{"formula": "GdRu2Al10", "sg": "Cmcm", "xc": "r2SCAN", "avg. Bader charge (Gd) [e]": 1.42, "avg. Bader charge (Ru) [e]": -5.31, "avg. Bader charge (Al) [e]": 0.92}
{"formula": "SrCrO4", "sg": "P21/c", "case": "on the r2SCAN structure", "xc": "DD-r²SCANH with spin-orbit coupling", "calculated minimum direct band gap [eV]": 5.70}
{"formula": "CuAuMnGeSe4", "sg": "I-4", "xc": "SCAN", "net spin moment [μ_B/atom]": 0.62}
{"formula": "CdI2-type manganous iodide", "xc": "r²SCAN+U+rVV10", "magnetic transition temperature (MFA) [K]": 17, "Curie–Weiss temperature [K]": 7.6, "magnon band width [meV]": 3.1, "maximum magnon velocity v_max [km s⁻¹]": 0.52, "observed": "Curie-Weiss temperature -4 K (fit 35-200 K)"}
{"formula": "SmPdSn", "sg": "Pnma", "xc": "r2SCAN", "elastic stiffness constant C11 [GPa]": 140, "elastic stiffness constant C12 [GPa]": 52.7, "elastic stiffness constant C13 [GPa]": 63.2, "elastic stiffness constant C22 [GPa]": 156, "elastic stiffness constant C23 [GPa]": 95.2, "elastic stiffness constant C33 [GPa]": 149}
{"formula": "InAlSnF6", "sg": "Cm", "xc": "r²SCAN and r²SCAN+rVV10", "largest component of the Pockels tensor [pm/V]": 7.63, "largest EO figure of merit n³r [pm/V]": 42.6, "largest electro-optic n³r normalised to the permittivity along the field [pm/V]": 2.71}
{"formula": "CaPd2SnSb", "sg": "P4/nmm", "xc": "r2SCAN", "ħω_p (intraband, unscreened) [eV]": 5.24, "lowest principal unscreened plasma frequency [eV]": 5.12, "lowest volume plasmon energy Ep [eV]": 13.23, "Q_LSP (−ε′/ε″) at 633 nm": 1.1, "total solar absorptance of an opaque surface [%]": 37, "light transmittance τv of a 10 nm layer [%]": 51}
{"formula": "Cu2InGa4", "sg": "C2/m", "xc": "PBEsol", "DOS near EF (about ±0.2 eV) [states/eV per atom]": 0.335}